Simulation summary

formula, space group, functional, result
BiIrLiAsO6, "R3, No. 146", r²SCAN, cell volume V (hexagonal axes) 368.5 Å³; number of atoms in the cell 30
KFePtO4, P21/m, r²SCAN+U, unit cell volume (14 atoms) 203.6 Å³